DFT results

Within r²SCAN, Ag4Mg (Immm) is found to have an electrons per atom (filled shells, Ag 4d) of 9.9 and a band centre from the Fermi level (filled shells, Ag 4d) of -4.94 eV. Within r2SCAN+rVV10, Zn4P6S18 (C2/m) is found to have an electrons per atom (filled shells, Zn 3d) of 10, a band centre from the valence band top (filled shells, Zn 3d) of -6.32 eV, an electrons per atom (filled shells, P 3p) of 2.8, an electrons per atom (filled shells, S 3p) of 4.6 and a band centre from the valence band top (filled shells, S 3p) of -2.67 eV. Pt12CoMg3 (P4/mmm) was studied in r²SCAN, where its electrons per atom (filled shells, Co 3d) equals 7.5, its band centre from the Fermi level (filled shells, Co 3d) equals -2.95 eV, its electrons per atom (filled shells, Pt 5d) equals 9.0 and its band centre from the Fermi level (filled shells, Pt 5d) equals -3.42 eV. Within r2SCAN+rVV10, Sn2TlCsCl6 (C2/c) is found to have an electrons per atom (filled shells, Cs 5p) of 6.0, a band centre from the valence band top (filled shells, Cs 5p) of -7.05 eV, an electrons per atom (filled shells, Tl 6s) of 1.9, a band centre from the valence band top (filled shells, Tl 6s) of -4.03 eV, an electrons per atom (filled shells, Tl 6p) of 0.7 and an electrons per atom (filled shells, Sn 5s) of 1.8. Mn5Cr(PO4)6 (P1) was studied in r2SCAN+U, where its electrons per atom (filled shells, Mn 3d) equals 4.9, its band centre from the valence band top (filled shells, Mn 3d) equals -3.68 eV, its electrons per atom (filled shells, Cr 3d) equals 4.0, its band centre from the valence band top (filled shells, Cr 3d) equals -2.42 eV, its electrons per atom (filled shells, P 3p) equals 1.0 and its band centre from the valence band top (filled shells, P 3p) equals -6.04 eV. Within r²SCAN, In3CuBa2 (Cm) is found to have an electrons per atom (filled shells, Ba 5p) of 5.9, a band centre from the Fermi level (filled shells, Ba 5p) of -13.97 eV, an electrons per atom (filled shells, Cu 3d) of 9.8, a band centre from the Fermi level (filled shells, Cu 3d) of -2.59 eV, an electrons per atom (filled shells, In 5s) of 1.4 and a band centre from the Fermi level (filled shells, In 5s) of -5.28 eV. Ni2CaGe (Pmmn) was studied in r²SCAN, where its electrons per atom (filled shells, Ni 3d) equals 9.0, its band centre from the Fermi level (filled shells, Ni 3d) equals -1.99 eV, its electrons per atom (filled shells, Ge 4s) equals 1.5, its band centre from the Fermi level (filled shells, Ge 4s) equals -9.59 eV, its electrons per atom (filled shells, Ge 4p) equals 3.6 and its band centre from the Fermi level (filled shells, Ge 4p) equals -3.66 eV. YLa2Cs3Te6 (C2/m) was studied in r2SCAN+rVV10, where its electrons per atom (filled shells, Cs 5p) equals 6.0, its band centre from the valence band top (filled shells, Cs 5p) equals -8.38 eV, its electrons per atom (filled shells, La 5d) equals 1.8, its electrons per atom (filled shells, La 4f) equals 0.2, its band centre from the valence band top (filled shells, La 4f) equals -0.73 eV and its electrons per atom (filled shells, Y 4d) equals 1.8. Within r²SCAN, ordered ScHf0.5Zr1.5N3 (C2/m) is found to have an electrons per atom (filled shells, Sc 3d) of 1.5, a band centre from the Fermi level (filled shells, Sc 3d) of -4.17 eV, an electrons per atom (filled shells, Hf 5d) of 2.3, a band centre from the Fermi level (filled shells, Hf 5d) of -4.71 eV, an electrons per atom (filled shells, Zr 4d) of 2.4 and a band centre from the Fermi level (filled shells, Zr 4d) of -4.28 eV. Within r2SCAN+rVV10, Ca5GeSe6 (C2/m) is found to have an electrons per atom (filled shells, Ge 4s) of 1.9, a band centre from the valence band top (filled shells, Ge 4s) of -6.08 eV, an electrons per atom (filled shells, Ge 4p) of 1.8, an electrons per atom (filled shells, Se 4p) of 5.3 and a band centre from the valence band top (filled shells, Se 4p) of -1.73 eV. TlTi3C (Pm-3m) was studied in r²SCAN, where its electrons per atom (filled shells, C 2p) equals 3.4 and its band centre from the Fermi level (filled shells, C 2p) equals -3.79 eV. Rh2YLa (Amm2) was studied in r²SCAN, where its electrons per atom (filled shells, La 5d) equals 2.2, its band centre from the Fermi level (filled shells, La 5d) equals -2.10 eV, its electrons per atom (filled shells, La 4f) equals 0.2, its band centre from the Fermi level (filled shells, La 4f) equals -1.56 eV, its electrons per atom (filled shells, Y 4d) equals 1.8 and its band centre from the Fermi level (filled shells, Y 4d) equals -2.00 eV. GeVB2O6 (R-3) was studied in r2SCAN+U, where its electrons per atom (filled shells, Ge 4s) equals 0.6, its band centre from the valence band top (filled shells, Ge 4s) equals -11.46 eV, its electrons per atom (filled shells, Ge 4p) equals 1.0, its band centre from the valence band top (filled shells, Ge 4p) equals -8.48 eV, its electrons per atom (filled shells, V 3d) equals 3.4 and its band centre from the valence band top (filled shells, V 3d) equals -0.78 eV. Within r²SCAN, La3Pd8Ga3 (C2/m) is found to have an electrons per atom (filled shells, Ga 4s) of 1.2, a band centre from the Fermi level (filled shells, Ga 4s) of -6.72 eV, an electrons per atom (filled shells, Ga 4p) of 2.0 and a band centre from the Fermi level (filled shells, Ga 4p) of -2.98 eV. Ir5Ni (Cmmm) was studied in r²SCAN, where its electrons per atom (filled shells, Ni 3d) equals 8.7, its band centre from the Fermi level (filled shells, Ni 3d) equals -2.26 eV, its electrons per atom (filled shells, Ir 5d) equals 7.9 and its band centre from the Fermi level (filled shells, Ir 5d) equals -3.89 eV. Tl2SnS3 (P-1) was studied in r2SCAN+rVV10, where its electrons per atom (filled shells, S 3p) equals 4.6 and its band centre from the valence band top (filled shells, S 3p) equals -2.15 eV. Within r²SCAN, In3AuBa3Ge2 (P-62m) is found to have an electrons per atom (filled shells, Ba 5p) of 6.0, a band centre from the Fermi level (filled shells, Ba 5p) of -13.44 eV, an electrons per atom (filled shells, Au 5d) of 9.7, a band centre from the Fermi level (filled shells, Au 5d) of -4.37 eV, an electrons per atom (filled shells, In 5s) of 1.4 and a band centre from the Fermi level (filled shells, In 5s) of -5.06 eV. Within r²SCAN, Remeika phase Co4Yb3Ge13 is found to have an electrons per atom (filled shells, Ge 4s) of 1.4, a band centre from the Fermi level (filled shells, Ge 4s) of -8.42 eV, an electrons per atom (filled shells, Ge 4p) of 2.6 and a band centre from the Fermi level (filled shells, Ge 4p) of -3.64 eV. Within r²SCAN, ScNi5 (Cmmm) is found to have an electrons per atom (filled shells, Sc 3d) of 2.1, a band centre from the Fermi level (filled shells, Sc 3d) of -2.69 eV, an electrons per atom (filled shells, Ni 3d) of 8.8 and a band centre from the Fermi level (filled shells, Ni 3d) of -2.07 eV. Within r²SCAN, Ni2La8C (C2/m) is found to have an electrons per atom (filled shells, C 2p) of 3.1 and a band centre from the Fermi level (filled shells, C 2p) of -1.91 eV. Co3WTi4 (P4/mmm) was studied in r²SCAN, where its electrons per atom (filled shells, Ti 3d) equals 2.9, its band centre from the Fermi level (filled shells, Ti 3d) equals -2.11 eV, its electrons per atom (filled shells, W 5d) equals 5.2, its band centre from the Fermi level (filled shells, W 5d) equals -2.04 eV, its electrons per atom (filled shells, Co 3d) equals 7.8 and its band centre from the Fermi level (filled shells, Co 3d) equals -2.51 eV. BiAu2Pd3 (Cmmm) was studied in r²SCAN, where its electrons per atom (filled shells, Pd 4d) equals 9.4, its band centre from the Fermi level (filled shells, Pd 4d) equals -2.63 eV, its electrons per atom (filled shells, Au 5d) equals 9.7, its band centre from the Fermi level (filled shells, Au 5d) equals -4.35 eV, its electrons per atom (filled shells, Bi 6s) equals 1.8 and its band centre from the Fermi level (filled shells, Bi 6s) equals -11.23 eV. Within r²SCAN, SrCaInSn (F-43m) is found to have an electrons per atom (filled shells, In 5s) of 1.7, a band centre from the Fermi level (filled shells, In 5s) of -5.35 eV, an electrons per atom (filled shells, In 5p) of 2.6, a band centre from the Fermi level (filled shells, In 5p) of -1.61 eV, an electrons per atom (filled shells, Sn 5s) of 1.7 and a band centre from the Fermi level (filled shells, Sn 5s) of -7.18 eV. Ge4As2Te7 (R-3m) was studied in r2SCAN+rVV10, where its electrons per atom (filled shells, As 4p) equals 3.0, its band centre from the valence band top (filled shells, As 4p) equals -4.47 eV, its electrons per atom (filled shells, Te 5s) equals 1.8, its band centre from the valence band top (filled shells, Te 5s) equals -11.55 eV, its electrons per atom (filled shells, Te 5p) equals 4.1 and its band centre from the valence band top (filled shells, Te 5p) equals -3.19 eV. Within r2SCAN+U, V6O7F5 (P1) is found to have an electrons per atom (filled shells, V 3d) of 3.0, a band centre from the valence band top (filled shells, V 3d) of -2.87 eV, an electrons per atom (filled shells, O 2p) of 4.9, a band centre from the valence band top (filled shells, O 2p) of -4.45 eV, an electrons per atom (filled shells, F 2p) of 5.6 and a band centre from the valence band top (filled shells, F 2p) of -6.90 eV. Within r²SCAN, In7Au3La (R-3c) is found to have an electrons per atom (filled shells, La 5d) of 2.2, a band centre from the Fermi level (filled shells, La 5d) of -2.20 eV, an electrons per atom (filled shells, La 4f) of 0.2, a band centre from the Fermi level (filled shells, La 4f) of -1.60 eV, an electrons per atom (filled shells, Au 5d) of 9.5 and a band centre from the Fermi level (filled shells, Au 5d) of -5.19 eV. Pt14PdSb (Cmmm) was studied in r²SCAN, where its electrons per atom (filled shells, Sb 5p) equals 3.1 and its band centre from the Fermi level (filled shells, Sb 5p) equals -5.56 eV. Within r2SCAN+rVV10, CsLiGd2S4 (Cmcm) is found to have an electrons per atom (filled shells, Cs 5p) of 6.0, a band centre from the valence band top (filled shells, Cs 5p) of -7.02 eV, an electrons per atom (filled shells, Gd 5d) of 1.8, an electrons per atom (filled shells, Gd 4f) of 7.1, a band centre from the valence band top (filled shells, Gd 4f) of -3.97 eV and an electrons per atom (filled shells, S 3p) of 4.9. Li3Fr2I5 (C2/m) was studied in r2SCAN+rVV10, where its electrons per atom (filled shells, I 5p) equals 5.7 and its band centre from the valence band top (filled shells, I 5p) equals -1.01 eV. Within r²SCAN, Ga2AgLa (Pnma) is found to have an electrons per atom (filled shells, La 5d) of 2.3, a band centre from the Fermi level (filled shells, La 5d) of -2.83 eV, an electrons per atom (filled shells, La 4f) of 0.2, a band centre from the Fermi level (filled shells, La 4f) of -1.83 eV, an electrons per atom (filled shells, Ag 4d) of 9.7 and a band centre from the Fermi level (filled shells, Ag 4d) of -5.34 eV. Within r²SCAN, CrTlTeO6 (P-31c) is found to have an electrons per atom (filled shells, Tl 6s) of 0.8, a band centre from the valence band top (filled shells, Tl 6s) of -6.54 eV, an electrons per atom (filled shells, Tl 6p) of 0.7, a band centre from the valence band top (filled shells, Tl 6p) of -4.74 eV, an electrons per atom (filled shells, Cr 3d) of 4.1 and a band centre from the valence band top (filled shells, Cr 3d) of -1.95 eV. K3AcP2O8 (P2_1/m) was studied in r²SCAN, where its electrons per atom (filled shells, P 3p) equals 1.1, its band centre from the valence band top (filled shells, P 3p) equals -4.68 eV, its electrons per atom (filled shells, O 2p) equals 5.0 and its band centre from the valence band top (filled shells, O 2p) equals -2.35 eV.